When Tl₃ThF₇ in Cmcm, No. 63 is calculated with DFT-r2SCAN, the energy above hull (E_hull) is 0.0 meV/atom, the E_coh is 4.76 eV/atom, the D_calc is 8.28 g/cc and the formation energy with SOC is -3.040 eV/atom.
We ran DD-RSH-CAM on the Li_Ho defect in Li₆Ho(BO₃)₃ in P2₁/c, No. 14 (remark: further charges may be stable; 4f levels left out) and found that its transition level ε(-/2-) measured from the VBM is 3.44 eV and its transition level ε(-/2-) measured down from the CBM is 5.69 eV.